First-principles data

Within r²SCAN, Ca2Mg3Pd2 [C2/m] is found to have an elastic constant (C44) of 33.4 GPa, an elastic constant (C55) of 22.4 GPa, an elastic constant (C66) of 27.3 GPa, an elastic constant (C15) of 2.5 GPa, an elastic constant (C25) of 3.4 GPa and an elastic constant (C35) of 5.2 GPa.
Within r²SCAN, K2IrCl5·H2O [Pnma] is found to have a r2SCAN gap without the coupling of 2.20 eV.
Within r²SCAN, TiO2-II [Pbcn] (at 300 K) is found to have a lattice thermal conductivity of 7.6 W/(m K), an isotopically pure lattice thermal conductivity of 7.6 W/(m K), a lattice thermal conductivity in 100 nm grains of 5.7 W/(m K), a lattice thermal diffusivity of 2.5 mm²/s, an isochoric heat capacity of 3.00 MJ/(m³ K) and a heat capacity weighted anharmonic linewidth percent of frequency of 2.8. Measurements on TiO2 (phase not stated) find a thermal conductivity of 9 W/(m K) (approximate value).
ordered CuIn1.5Ga1.5P2S2 [#23] was studied in PET-OMAD-S (machine-learned potential), where its bulk modulus equals 73 GPa.
Sr3AsI3 [#11] was studied in r²SCAN+rVV10, where its energy above hull equals 13 meV/atom, its cohesive energy equals 3.71 eV/atom, its density equals 4.32 g/cm³ and its formation energy with spin-orbit coupling equals -1.808 eV/atom.
Within r²SCAN, Pd8Sn2As [P4/mmm] is found to have a mean Bader basin volume (Pd) of 16.4 Å³, a mean Bader basin volume (Sn) of 15.7 Å³ and a mean Bader basin volume (As) of 14.5 Å³.
CaGeP [#129] was studied in r²SCAN, where its interband ε2 (0.5 eV) equals 0.91, its interband ε2 (0.75 eV) equals 1.1, its interband ε2 (1 eV) equals 1.9, its interband ε2 (1.25 eV) equals 1.9, its interband ε2 (1.5 eV) equals 3.6 and its interband ε2 (2 eV) equals 8.5.
Mn3PtTe8 [#166] was studied in r²SCAN+rVV10, where its mean Bader charge (Mn) equals 0.85 e, its mean Bader charge (Pt) equals -0.38 e and its mean Bader charge (Te) equals -0.27 e.